Simulation summary

HSE06, corrected for spin-orbit coupling run on 8H hexagonal perovskite Ba4LiO12Ta3 finished: calculated band gap = 4.66 eV
r²SCAN with the coupling to phonons run on Y6CN2 (space group C2/m) finished: Sommerfeld coefficient γ in r2SCAN = 14.50 mJ/(mol K²)
DFT-r2SCAN run on a-(SiO2)0.876(Y2O3)0.124 (remark: a learned potential made the glass) finished: calculated gap with tail states = 4.733 eV
DFT-PBEsol run on Cd5Ge2La8Mg (space group I4/mmm) finished: volume = 28.0 Å³ per atom